TASK gives Cd1 Rh5 (P4/mmm, tetragonal) (uniaxial [110] strain of +2.4%, laterally clamped) a N(E) within ~0.2 eV of EF of 1.287 states/eV per atom.

HSE06 + spin-orbit coupling predicts that hole carriers in H1 La2 Li1 O3 (Immm, orthorhombic) has a S (300 K, doping 1e+18 cm⁻³) of 572 uV/K, a S (300 K, doping 1e+19 cm⁻³) of 374 uV/K, a S (300 K, doping 1e+20 cm⁻³) of 176 uV/K and a S (300 K, doping 1e+21 cm⁻³) of 30 uV/K.

r2SCAN+rVV10 gives Ba1 Pd1 Se3 Th1 (Cmcm, orthorhombic) a formation energy relative to the convex hull of 1 meV atom⁻¹, an atomization energy per atom of 5.38 eV per atom, a D_calc of 7.41 g/cm3 and a formation energy E_f calculated with spin–orbit coupling (SOC) of -1.858 eV per atom.

r²SCAN predicts that Nb2 Ta1 Zn1 (P4mm, tetragonal) has a ħω_p of 4.88 eV, an RMS Fermi velocity of 4.28 ×10⁵ m/s, a ρ0λ product of 9.54 ×10⁻¹⁶ Ω m², a smallest principal plasma frequency of 4.75 eV, a largest principal plasma frequency of 4.95 eV and a figure of merit ρλ along the optimal transport axis of 9.05 ×10⁻¹⁶ Ω m².

r²SCAN predicts that Ca1 Cr2 O8 Pb1 (P-3m1, trigonal) has a Vzz at the Cr nucleus of 0.98 ×10²¹ V/m², an EFG asymmetry parameter η at the Cr site of 0.00, a size of the Cr NMR quadrupolar coupling CQ of 3.55 MHz and a highest NQR transition frequency for Cr of 1.78 MHz.

r²SCAN gives V6PtAl5 (Immm) a distance between the nearest platinum and aluminum atoms of 2.54 Å, a V–V nearest-neighbor distance of 2.64 Å and a distance between the nearest vanadium and aluminum atoms of 2.67 Å.

r2SCAN+U gives B2 Ge1 Ni1 O6 (01-12) (R-3, rhombohedral) a surface energy per unit area of 1.17 J m-2.

DD-RSH-CAM predicts that V_O in Cu1 Ga1 O1 S1 (P2_1/c, monoclinic) has an acceptor level (0/−1) above Ev of 1.91 eV and an acceptor level (0/−1) below Ec of 0.20 eV.

LDA predicts that Cr1 Ta3 (P4/mmm, tetragonal) (+2% biaxial strain parallel to (100)) has a lowest zone-center optical phonon frequency (negative if imaginary) of 93.06 cm⁻¹.

r²SCAN gives α-cupric pyrophosphate (for T = 300 K) a cutoff frequency for 50% of the phonon heat transport of 75 cm⁻¹.

r²SCAN gives B1 Pt5 Sc1 (P4/mmm, tetragonal) a mean atomic volume of 14.5 Å³ per atom.

HSE predicts that TiMoGeC3 (P3m1) has a mean atomic volume of 12.5 Å³ per atom.

r²SCAN gives Al1 In1 Se1 Te3 Zn1 (P1, triclinic) a refractive index n for polarisation along θ = 57° from z, φ = −131° from x of 2.722, a refractive index n for polarisation along θ = 33° from z, φ = 44° from x of 2.786 and a refractive index n for polarisation along θ = 88° from z, φ = 137° from x of 2.849.

r2SCAN with HSE06 band edges predicts that Sc_Zr in rubidium zirconium phosphate (R-3c, rhombohedral) (remark: further charges may be stable) has a number of unpaired electrons in the 0 charge state of 1 and a number of unpaired electrons in the -1 charge state of 0.00.

r2SCAN+rVV10 shifted to the HSE06 gap gives Li4 Mn1 Se7 Sn2 (Cc, monoclinic) a long-wavelength index of refraction of 2.32, an ε∞ of 5.40, a refractive index n (λ = 589 nm) of 2.52, a double refraction at long wavelengths of 0.011, a birefringence Δn at 589 nm of 0.034 and an E_onset (direct absorption, α = 1/μm) of 2.53 eV.

r²SCAN predicts that Fe1 Rh14 Sc1 (P4/mmm, tetragonal) has a mean net atomic charge of Sc from Bader analysis of 1.58 e, a mean net atomic charge of Fe from Bader analysis of 0.78 e and a mean net atomic charge of Rh from Bader analysis of -0.17 e.

HSE predicts that chondrodite Mg5Si2O8F2 has a calculated minimum direct band gap of 7.02 eV and a calculated Eg^SOC of 7.02 eV.

r2SCAN+SOC predicts that Al6 Co1 Ga2 (P31m, trigonal) has a N(E) within ~0.4 eV of EF of 0.269 states/eV per atom.

r²SCAN predicts that Ni2 Pd2 Pt1 (Immm, orthorhombic) has a ħω_p of 5.47 eV, an RMS Fermi velocity of 3.77 ×10⁵ m/s, a ρ0λ product of 8.25 ×10⁻¹⁶ Ω m², a smallest principal plasma frequency of 4.56 eV, a largest principal plasma frequency of 6.32 eV and a figure of merit ρλ along the optimal transport axis of 6.47 ×10⁻¹⁶ Ω m².

GGA-PBEsol predicts that ordered Cs0.5K0.5LiTe (P4mm, tetragonal) has a lowest zone-center optical phonon frequency (negative if imaginary) of 56.74 cm⁻¹, an average ε∞ of 4.680, a directionally averaged long-wavelength refractive index of 2.163 and an extraordinary minus ordinary refractive index of -0.091.

r2SCAN with HSE06 band edges predicts that La_i in lanthanum oxyorthosilicate (P2_1/c, monoclinic) (at the chemical potential limit most favorable to the defect) has a defect formation energy ΔHD,q (q = +3, EF = EV) of -7.75 eV, a defect formation energy ΔHD,q (q = +2, EF = EV) of -3.38 eV, a defect formation energy ΔHD,q (q = +1, EF = EV) of 1.23 eV, a defect formation energy ΔHD,q (q = 0, EF = EV) of 6.37 eV, a defect formation energy ΔHD,q (q = -1, EF = EV) of 11.93 eV and a defect formation energy ΔHD,q (q = -2, EF = EV) of 17.18 eV.

r2SCAN+rVV10 predicts that Br5 Fe1 Sc4 (P4_2/nnm, tetragonal) has a formation energy relative to the convex hull of 0.0 meV atom⁻¹, an atomization energy per atom of 4.33 eV per atom and a D_calc of 4.40 g/cm3.

r2SCAN+rVV10 with HSE06 band edges predicts that O_Sb in Na3As-type rubidium antimonide (at the chemical potential limit most favorable to the defect) has a defect formation energy with EF halfway between the VBM and CBM of 0.77 eV.

r2SCAN+rVV10 predicts that ordered ZnTe0.8Se0.2 (P3m1, trigonal) (for T = 300 K) has a cubic anharmonicity of the forces at classical thermal amplitudes as a percentage of the harmonic term of 22, a percent of heat-carrying phonon scattering due to four-phonon processes of 16 and a percentage of lattice thermal conductivity from wave-like tunnelling of 2.

r2SCAN+rVV10 gives Au1 Gd1 Sn1 Te3 (Cmcm, orthorhombic) a Vzz at the Gd nucleus of -6.93 ×10²¹ V/m², an EFG asymmetry parameter η at the Gd site of 0.43, a size of the Gd NMR quadrupolar coupling CQ of 213 MHz, a highest NQR transition frequency for Gd of 110 MHz, a Vzz at the Sn nucleus of 4.93 ×10²¹ V/m² and an EFG asymmetry parameter η at the Sn site of 0.47.

r2SCAN+rVV10 gives As bilayer (group 64) a work of separation of 0.416 J m-2, an interlayer shear stiffness of 14.0 GPa/nm and an interlayer gap d_gap (nucleus to nucleus) of 3.18 Å.

r2SCAN+rVV10 gives amorphous Ta70Ti30 oxide (remark: a learned potential made the glass) a Cahill-Pohl minimum thermal conductivity at 300 K of 0.82 W m-1 K-1, a high-temperature limit of the Cahill-Pohl minimum thermal conductivity of 0.90 W m-1 K-1, a longitudinal sound velocity vl of 4.34 km s⁻¹ and a shear wave speed of 2.33 km s⁻¹.

r2SCAN+U gives CrNbF6 (P-1) an ω_max of 678 cm⁻¹, a maximum ωLO(Γ) of 678 cm⁻¹, a phonon band centre of 272 cm⁻¹, a Debye temperature from the mean phonon frequency of 521 K, a max. phononic bandgap width of 41 cm⁻¹ and a phonon zero-point energy EZP of 50.5 meV atom⁻¹.

r2SCAN+rVV10 gives Cs1 Sb1 Se3 Zn1 (P2_1/m, monoclinic) a formation energy relative to the convex hull of 29 meV atom⁻¹, an atomization energy per atom of 3.04 eV per atom, a D_calc of 4.83 g/cm3 and a formation energy E_f calculated with spin–orbit coupling (SOC) of -0.807 eV per atom.

r2SCAN+rVV10 predicts that Au1 In1 S2 (Pccm, orthorhombic) has a pressure coefficient of the band gap dE_g/dP of -190 meV/GPa, a calculated slope of Eg versus the natural logarithm of volume of 4.63 eV, a calculated dE_g^dir/d ln V of 3.68 eV and a modulus of hydrostatic compression of 24.4 GPa.

r2SCAN with HSE06 band edges gives La on Ca's site in Li4Ca(BO3)2 (Pnnm) (in the growth that favours it most) (remark: further charges may be stable) a defect formation energy ΔHD,q (q = +1, EF = EV) of -3.79 eV, a defect formation energy ΔHD,q (q = 0, EF = EV) of 1.96 eV and a defect formation energy ΔHD,q (q = -1, EF = EV) of 7.67 eV.

r²SCAN gives NaSn5 (P-421m) a Vzz at the Na nucleus of -0.58 ×10²¹ V/m², an EFG asymmetry parameter η at the Na site of 0.86, a size of the Na NMR quadrupolar coupling CQ of 1.46 MHz and a highest NQR transition frequency for Na of 0.815 MHz.